DFT results

| formula | symmetry | functional | remark | result |
|---|---|---|---|---|
| Ti3GaO6 | R3 | DFT-r2SCAN | doubtful: two programs disagree under PBEsol | density of states within about 0.4 eV of the Fermi energy 0.380 states/eV per atom; spin polarization near the Fermi level 79.78 %; maximum spin magnetic moment on a single atom 1.044 Bohr magnetons |
| La2Ag3CuSn4 | P-4m2 | vdW-DF2 | - | density of states within about 0.4 eV of the Fermi energy 0.415 states/eV per atom |
| Sr2Mg2SiGa | P2_1/m | DFT-PBEsol | - | density of states within about 0.4 eV of the Fermi energy 0.420 states/eV per atom |
| Cu2VTe2S2 | Cmm2 | rVV10 | - | density of states within about 0.4 eV of the Fermi energy 0.519 states/eV per atom; arithmetic mean of the Voigt and Reuss shear moduli 12.61 GPa; VRH Young's modulus 32.64 GPa; ω_max(Γ) of the simulation cell 459.7 cm^-1; mixing enthalpy with respect to P-42m Cu2VS4 and P-42m Cu2VTe4 -26.36 meV atom⁻¹; Poisson's ratio (Voigt–Reuss–Hill average) 0.295 |